Calculated properties

compound & symmetry & case & expt. & theory & result \\
\hline
Li$_2$O & Fm-3m & pressurized to 8 GPa & - & RPBE & calculated smallest direct gap 5.525 eV \\
NbCsO$_3$ & C2/m & - & - & DFT-r2SCAN & bulk modulus 65 GPa \\
IrCu$_3$Ac$_4$O$_{12}$ & P-1 & - & - & DFT-r2SCAN & largest atomic moment 0.78 μB; magnetisation 0.09 T; size of the spin polarisation at Fermi level 38 % \\
IrTiO$_4$ & Cmmm & (100) surface, 9.6 Å thick & - & CHGNet 0.3.0 (machine-learned potential) & surface energy 0.72 J/m2 \\
GaPt$_2$USi & I4mm & - & - & DFT-r2SCAN & volume 17.8 Å³/atom \\
Ni6Ga2C & Fm-3m & - & - & r²SCAN+rVV10 & volume 10.5 Å³/atom \\
Fe$_4$O$_3$H$_3$Br$_5$ & P1 & - & - & DFT-r2SCAN & density 4.25 g/cm³; energy above competing phases 49 meV/atom; cohesive energy 3.64 eV/atom \\
B$_4$AsN$_3$ & P-43m & - & - & DFT-PBEsol & volume 7.7 Å³/atom \\
Ta$_4$EuC$_3$N$_2$ & R-3m & - & - & DFT-r2SCAN & density 13.28 g/cm³; energy above competing phases 6 meV/atom; cohesive energy 7.61 eV/atom; states at Fermi level 0.35 per eV per atom \\
BiTeBr & P3m1 & - & - & optB86b-vdW & volume 34.9 Å³/atom \\
rock-salt LiCl & Fm-3m & pressurized to 2.5 GPa & LiCl (NaCl structure, Fm-3m) at ambient pressure: band gap = 9.5 eV (approximate value) & DFT-PBEsol & calculated band gap 6.65 eV \\
rock-salt TaC & Fm-3m & +1.6% (001) biaxial strain, out-of-plane dimension fixed & - & PET-OMAD-S (machine-learned potential) & lowest optical phonon at the zone centre (negative if imaginary) 513.8 cm⁻¹ \\